First-principles data

| Compound | Symmetry | Theory | Result |
|---|---|---|---|
| Zr₂TaNb | #65 | r²SCAN | cell volume V 161.0 Å³; number of formula units Z 2 |
| Y₃CuGa₂Al₃ | #189 | BLYP | cell volume V 187.8 Å³; number of atoms in the cell 9 |
| NbPdZn₂ | #12 | r²SCAN | cell volume V 1923 Å³; number of formula units Z 32; volume per atom 15.02 Å³ |
| ZrSn₂O₆ | #162 | r²SCAN | cell volume V (Z = 1) 110.0 Å³; volume per atom 12.22 Å³ |
| BaPbSb₂ | #123 | optB86b-vdW | cell volume V 125.9 Å³; number of atoms in the cell 4; volume per atom 31.48 Å³ |
| Rb₂TiF₆ | #164 | GGA-PBE | cell volume V (9 atoms) 155.3 Å³ |
| Sr2TeSe5 | Cmm2 | AM05 | cell volume V 421.1 Å³; number of formula units Z 2 |
| AlBN₂ | #156 | rev-vdW-DF2 | cell volume V (Z = 3) 148.5 Å³ |
| Cs₆K₄Pd₃Pt₂C₁₀ | #12 | r²SCAN | cell volume V (Z = 2) 1356 Å³ |
| Ag₂Fe₂ZrO₅ | #2 | r2SCAN+U | cell volume V 759.0 Å³; number of formula units Z 6; volume per atom 12.65 Å³ |
| ZrTa2C3 | P-3m1 | PET-OMat-S (machine-learned potential) | cell volume V (12 atoms) 141.3 Å³; volume per atom 11.78 Å³ |
| La2RuGe | Amm2 | optB88-vdW | cell volume V (8 atoms) 201.5 Å³; volume per atom 25.19 Å³ |
| Nb3Rh | Pm-3n | GGA-PBE | cell volume V (Z = 2) 137.4 Å³ |
| Sr2LuAsO6 | Fm-3m | AM05 | cell volume V 511.4 Å³; number of formula units Z 4 |
| Sc₄V₂₃PdGe₂₄ | #5 | r²SCAN | cell volume V (Z = 2) 1576 Å³ |
| CdZnHg₂SeTe₃ | #8 | HISS | cell volume V 503.7 Å³; number of atoms in the cell 16 |
| Cs₂Cu₂ZrTe₄ | #5 | r²SCAN | cell volume V (Z = 4) 1251 Å³ |
| LiBa₂Fe₂N₃ | #15 | r²SCAN | cell volume V 549.8 Å³; number of atoms in the cell 32 |
| KSbTe₂ | #99 | PET-OMat-S (machine-learned potential) | cell volume V 162.4 Å³; number of formula units Z 1 |
| AlAg | #221 | r²SCAN | cell volume V 32.66 Å³; number of atoms in the cell 2 |
| orthorhombic BaF₂ | #62 | LDA | cell volume V 200.9 Å³; number of formula units Z 4; volume per atom 16.74 Å³ |
| Ru₄Pt | #139 | PET-OMat-S (machine-learned potential) | cell volume V 142.0 Å³; number of formula units Z 2 |
| Al₃TiRh₄ | #123 | PET-OMAD-S (machine-learned potential) | cell volume V 107.6 Å³; number of formula units Z 1 |
| Na₃Si₅B₃O₁₆ | #4 | r²SCAN | cell volume V (Z = 2) 612.4 Å³ |